DFT results

tetragonal Rh4AgZnGa2 (P4/mmm) by r2SCAN -> states at the Fermi level per eV per atom of its element (Rh 4d) 0.81, states at the Fermi level per eV per atom of its element (Ag 4d) 0.23, states at the Fermi level per eV per atom of its element (Zn 3d) 0.016, states at the Fermi level per eV per atom of its element (Ga 4s) 0.036, states at the Fermi level per eV per atom of its element (Ga 4p) 0.15
orthorhombic Cs2Mg3SiAs4 (C222) by HSE06 -> calculated band gap 1.79 eV
orthorhombic zinc metasilicate (Pbca) by r²SCAN shifted to the HSE06 gap -> onset of direct absorption at 1 per μm 6.14 eV, calculated onset above band gap 0.61 eV, onset of direct absorption at 10 per μm 7.18 eV, direct absorption at 589 nm 0.00 per μm, efficiency of an ideal solar cell 0.5 μm thick by direct absorption 0.0 %
orthorhombic BaTb2S4 (Pnma), temp. 600 K by r²SCAN+rVV10 -> frequency below which heat is carried (50%) 43 cm-1, frequency below which heat is carried (90%) 104 cm-1
rhombohedral ScCd3AlO6 (R3m), at 16 GPa by HSE06 -> change in volume -9.118 %
monoclinic HgZnTe2 (Cm) by r²SCAN+rVV10 -> highest phonon frequency 193 cm-1, highest longitudinal phonon frequency at gamma 193 cm-1, mean phonon frequency 105 cm-1, Debye temperature of the mean phonon frequency 202 K, widest phonon gap 15 cm-1, zero point energy 19.6 meV/atom
Ti6Pt5Ga (C2/m) by r2SCAN -> nearest neighbours (Ti–Pt) 2.77 Å, nearest neighbours (Ti–Ga) 2.79 Å
monoclinic Sr6Y2Al4O15 (C2) by HSE06 -> energy of formation -3.17 eV per atom